DFT results

According to DFT-r2SCAN, monoclinic MgGa in C2/m has an E_hull of 53 meV per atom, a cohesive energy Ec of 2.40 eV per atom, a DOS at EF of 0.32 per eV per atom, an unrenormalized Sommerfeld coefficient γ0 of 1.52 mJ/(mol K²) and a crystallographic density Dx of 4.16 g/cm^3.

According to PET-MAD, harmonic, at constant volume, on a structure that the potential relaxed and DFT didn't, YMo2N3 in P-3 has a lattice specific heat Cv at 298 K (harmonic phonons, ML potential) of 111.6 J/(mol K).

According to r2SCAN+rVV10, Zn2TeSe in R3m has a constant-volume heat capacity at 50 K of 37.2 J/(mol K), a constant-volume heat capacity at 100 K of 70.4 J/(mol K), a constant-volume heat capacity at 200 K of 90.4 J/(mol K), a constant-volume heat capacity at 298 K of 95.2 J/(mol K), a constant-volume heat capacity at 600 K of 98.8 J/(mol K) and a constant-volume heat capacity at 1000 K of 99.2 J/(mol K).

At the DFT-r2SCAN level, tetragonal Y₂Ir₃GaSi₄ in P4̄m2 shows an E_hull of 87 meV per atom, a cohesive energy Ec of 6.06 eV per atom, a DOS at EF of 0.44 per eV per atom, an unrenormalized Sommerfeld coefficient γ0 of 10.4 mJ/(mol K²), a crystallographic density Dx of 9.23 g/cm^3 and a formation energy per atom including spin-orbit coupling of -0.937 eV per atom.